First-principles data

r²SCAN+rVV10 predicts that tetragonal Sr$_{2}$ScIrSb$_{2}$ [#115] has a density of 6.84 g/cm3, an energy above the lowest-energy combination of other phases of 260 meV atom⁻¹, a cohesive energy of the solid of 4.44 eV/atom and a DOS at E$_{F}$ of 0.30 per eV per atom.
DFT (r2SCAN) predicts that orthorhombic Ra$_{2}$AgO$_{3}$ [#71] has a density of 8.58 g/cm3, an energy above the lowest-energy combination of other phases of -54 meV atom⁻¹, a cohesive energy of the solid of 4.29 eV/atom and a DOS at E$_{F}$ of 0.10 per eV per atom.
r²SCAN+rVV10 gives monoclinic neodymium tantalate [#14] a density of 8.22 g/cm3 and an energy above the lowest-energy combination of other phases of 17 meV atom⁻¹.
r²SCAN+rVV10 predicts that rhombohedral AgPaSe$_{3}$ [#161] has a density of 7.23 g/cm3 and a cohesive energy of the solid of 4.63 eV/atom.
r²SCAN+rVV10 predicts that monoclinic uranyl metaborate [#15] has a density of 5.27 g/cm3, an energy above the lowest-energy combination of other phases of -12 meV atom⁻¹ and a cohesive energy of the solid of 6.85 eV/atom. In the lab, it shows a density of 5.1 g/cm³ (calculated from X-ray cell, X-ray diffraction).
DFT (r2SCAN) predicts that tetragonal CuCdPS$_{4}$ [#112] has a density of 3.62 g/cm3, an energy above the lowest-energy combination of other phases of 14 meV atom⁻¹ and a cohesive energy of the solid of 3.35 eV/atom.
r²SCAN+rVV10 gives 2H-molybdenum disulphide [#194] a density of 4.90 g/cm3, an energy above the lowest-energy combination of other phases of -259 meV atom⁻¹ and a cohesive energy of the solid of 5.04 eV/atom. Experimentally, it has a density of 5.06 g/cm³ (molybdenite) and a cohesive energy of 5.18 eV per atom.
DFT (r2SCAN) predicts that KCaP [P4/nmm] has a density of 1.95 g/cm3.
r²SCAN+rVV10 gives hexagonal CsRbPd$_{2}$F$_{6}$ [#194] a density of 5.35 g/cm3, an energy above the lowest-energy combination of other phases of 56 meV atom⁻¹ and a cohesive energy of the solid of 3.70 eV/atom.
r²SCAN+rVV10 gives PdCs₂I₄ [P4/mmm, no. 123] a density of 4.26 g/cm3, an energy above the lowest-energy combination of other phases of 33 meV atom⁻¹ and a cohesive energy of the solid of 2.80 eV/atom.
DFT (r2SCAN) predicts that triclinic Ba$_{2}$(SeO$_{3}$)(SeO$_{4}$) [#2] has a density of 4.70 g/cm3, an energy above the lowest-energy combination of other phases of 26 meV atom⁻¹ and a cohesive energy of the solid of 4.57 eV/atom.
DFT (r2SCAN) gives 2H-cuprous aluminate a density of 5.14 g/cm3, an energy above the lowest-energy combination of other phases of -30 meV atom⁻¹ and a cohesive energy of the solid of 5.58 eV/atom. When CuAlO2 (delafossite, R-3m) is measured, the density is 5.06 g/cm³.